DFT results

Cr1 Cu2 O4 Sc1 in P-3m1, at 600 K
functional: r²SCAN+U
50% quantile of the κ_L-weighted phonon frequency distribution: 98 cm⁻¹
90% quantile of the κ_L-weighted phonon frequency distribution: 272 cm⁻¹

vanadium(III) fluoride in P2_1/c
functional: r²SCAN+U
electron density-of-states effective mass: 7.7 m₀
conduction-band effective DOS at 300 K: 5.4e+20 cm^-3
energy of the next same-spin conduction band above the lowest conduction band: 0.00 eV
E_CBM(opposite spin) − E_CBM: 1.16 eV
hole effective mass m_h*: 7.2 m₀
hole density-of-states effective mass: 5.2 m₀